Computed values

According to r2SCAN+rVV10, tetragonal strontium magnesium molybdenum oxide has a M_tot per f.u. of 0.00 μB.
At the PBEsol+SOC level, Zr2CoRh intermetallic (space group P4/mmm) (remark: another spin order may be lower) shows a M_tot per f.u. of 1.03 μB.
At the GGA-PBE level, the magnesium vanadium boride Mg2VB6 (space group P6/mmm) shows a M_tot per f.u. of 0.00 μB.
According to r2SCAN+rVV10, barium diselenide (BaSe2) (space group C2/c) has a M_tot per f.u. of 0.00 μB.